[DFT (r2SCAN)] PtSrSi₃ (space group I4mm, no. 107): unit cell volume (10 atoms) = 184.9 Å³
[optB86b-vdW] AlPSiS (space group P3m1, no. 156): unit cell volume (Z = 1) = 85.12 Å³